{"formula": "tungsten aluminum carbide (WAlC2)", "sg": "P3m1", "xc": "GGA-PBEsol", "cell volume V [Å³]": 50.03, "number of atoms in the cell": 4}
{"formula": "Ta-Fe-Ni compound Ta2Fe3Ni", "sg": "R-3m", "xc": "EAM (force field)", "volume of the conventional unit cell (hexagonal axes, Z = 3) [Å³]": 233.3, "volume per atom [Å³]": 12.96}
{"formula": "Hg4BeS4Se", "sg": "R3m", "xc": "r²SCAN", "cell volume (hexagonal axes) [Å³]": 727.0, "number of atoms in the cell": 30}
{"formula": "wurtzite AlSb", "sg": "P63mc", "xc": "r²SCAN+rVV10", "volume of the unit cell (4 atoms) [Å³]": 116.7}
{"formula": "platinum palladium nickel silicide (PtPdNi2Si4)", "sg": "Pm", "xc": "r²SCAN", "volume of the conventional unit cell (8 atoms) [Å³]": 107.2}
{"formula": "W-Ga-Al compound WGaAl2", "sg": "I4/mmm", "xc": "OFR2", "unit cell volume (Z = 2) [Å³]": 118.1}
{"formula": "NaKH4N2", "sg": "Pm", "xc": "PET-OMat-S (machine-learned potential)", "volume of the unit cell [Å³]": 101.2, "number of formula units Z": 1}
{"formula": "Pd3CoLa4Ge4N4", "sg": "I-42m", "xc": "GGA-PBEsol", "unit cell volume [Å³]": 534.6, "number of atoms in the cell": 32}
{"formula": "Mg-Zr-Ir compound Mg3ZrIr4", "sg": "P4/mmm", "xc": "r²SCAN", "volume of the conventional unit cell (Z = 1) [Å³]": 123.8, "volume per atom [Å³]": 15.47}
{"formula": "magnesium beryllium telluride (MgBeTe2)", "sg": "I-42d", "xc": "r²SCANh", "cell volume V [Å³]": 442.7, "number of formula units Z": 4, "volume per atom [Å³]": 27.67}
{"formula": "Ti-Cu-Ru-Rh compound Ti8CuRuRh2", "sg": "I4/mmm", "xc": "r²SCAN", "cell volume [Å³]": 364.0, "number of atoms in the cell": 24}
{"formula": "Hf-Co-In compound Hf6CoIn2", "sg": "P-62m", "xc": "GGA-PBEsol", "volume of the unit cell [Å³]": 181.2, "number of formula units Z": 1}
{"formula": "barium oxide (BaO)", "sg": "F-43m", "xc": "PET-OMAD-S (machine-learned potential)", "unit cell volume (8 atoms) [Å³]": 205.5}
{"formula": "CuAlTe2", "sg": "R3m", "xc": "PET-OMAD-S (machine-learned potential)", "cell volume V (hexagonal axes, 12 atoms) [Å³]": 324.7, "volume per atom [Å³]": 27.06}
{"formula": "In2SeS", "sg": "P3m1", "xc": "PBE+D3(BJ)", "cell volume [Å³]": 219.5, "number of formula units Z": 2, "volume per atom [Å³]": 27.44}
{"formula": "Ti-Ag-Pd compound Ti3Ag3Pd2", "sg": "R-3m", "xc": "SevenNet-l3i5 (machine-learned potential)", "conventional cell volume (hexagonal axes, 24 atoms) [Å³]": 404.1}
{"formula": "lithium niobium oxide (Li4Nb2O5)", "sg": "Cmmm", "xc": "r²SCAN", "unit cell volume [Å³]": 217.8, "number of formula units Z": 2}
{"formula": "Pt-Pd-Ni compound PtPdNi2", "sg": "Cmmm", "xc": "GGA-PBEsol", "volume of the unit cell [Å³]": 101.8, "number of formula units Z": 2, "volume per atom [Å³]": 12.72}
{"formula": "yttrium gallium nitride (YGa3N4)", "sg": "Pc", "xc": "PET-OMat-S (machine-learned potential)", "unit-cell volume (16 atoms) [Å³]": 210.5}
{"formula": "ZnSO4", "sg": "F-43m", "xc": "GGA-PBE", "unit cell volume (Z = 4) [Å³]": 486.2}
{"formula": "In3B5N6As2", "sg": "Pmm2", "xc": "r²SCAN+D3(BJ)", "remark": "doubtful: it relaxed to a cell whose proportions differ from the given one's by over 8%", "unit-cell volume [Å³]": 248.5, "number of atoms in the cell": 16}
{"formula": "WSe3", "sg": "P4/nmm", "xc": "r²SCAN", "conventional cell volume (Z = 2) [Å³]": 279.3}
{"formula": "Ca-Ag-Zn-Ga compound CaAg4ZnGa2", "sg": "R-3m", "xc": "r²SCAN", "cell volume (hexagonal axes) [Å³]": 455.5, "number of atoms in the cell": 24, "volume per atom [Å³]": 18.98}
{"formula": "copper iron sulfide (Cu3FeS4)", "sg": "I-42m", "xc": "r²SCAN", "cell volume V [Å³]": 281.9, "number of atoms in the cell": 16, "volume per atom [Å³]": 17.62}